First-principles data

monoclinic Hg₂Mo₂TeO₉ (space group P2₁/c, monoclinic) / r2SCAN / E_hull: 3 meV per atom / cohesive energy: 4.37 eV/atom / crystal density: 6.79 g/cm^3 / E_form (SOC): -1.502 eV/atom
monoclinic CoPdCl₄ (space group C2/c, monoclinic) / r2SCAN+U+rVV10 / E_hull: 49 meV per atom / crystal density: 3.81 g/cm^3
orthorhombic Ba₄TiIr₂O₁₀ (space group Cmc2₁, orthorhombic) / r2SCAN / E_hull: 0.0 meV per atom / cohesive energy: 5.72 eV/atom / crystal density: 7.49 g/cm^3 / E_form (SOC): -2.470 eV/atom
monoclinic RbGeBr₂F (space group P2₁/m, monoclinic) / r2SCAN+rVV10 / E_hull: 80 meV per atom / cohesive energy: 3.38 eV/atom / crystal density: 3.39 g/cm^3
monoclinic Na₂USb₂S₆ (space group C2/m, monoclinic) / r2SCAN+rVV10 / E_hull: 52 meV per atom / cohesive energy: 3.97 eV/atom / crystal density: 4.40 g/cm^3 / E_form (SOC): -1.023 eV/atom
RuSeS (space group P213) / r2SCAN / E_hull: 18 meV per atom / cohesive energy: 4.52 eV/atom / crystal density: 7.21 g/cm^3
trigonal TlMgPuCl₆ (space group P3̄1c, trigonal) / r2SCAN+U / E_hull: 36 meV per atom / crystal density: 4.04 g/cm^3
KGdP4O12 (space group C2/c) / r2SCAN / E_hull: 0.0 meV per atom / cohesive energy: 5.56 eV/atom / crystal density: 3.56 g/cm^3
orthorhombic SrMn₂CrF₈ (space group Cmmm, orthorhombic) / r2SCAN+U / E_hull: 78 meV per atom / crystal density: 3.78 g/cm^3
tetragonal BiOCl (space group P4/nmm, tetragonal) / r2SCAN+rVV10 / E_hull: 0.0 meV per atom / cohesive energy: 3.74 eV/atom / crystal density: 7.76 g/cm^3 / E_form (SOC): -1.346 eV/atom [measured: density = 7.72 g/cm³ (tetragonal, 298 K), formation enthalpy = -366.9 kJ/mol, or -1.268 eV/atom (tetragonal, 298 K)]
triclinic Tl₂GaNp₃O₁₂ (space group P1̄, triclinic) / r2SCAN+U / E_hull: 95 meV per atom / crystal density: 7.30 g/cm^3
α-NaAlO₂ / r2SCAN / E_hull: 29 meV per atom / cohesive energy: 5.37 eV/atom / crystal density: 3.62 g/cm^3 [measured: density = 3.61 g/cm³ (α-NaFeO2 type, high-pressure form, synthesised at 110 kbar and 900 C)]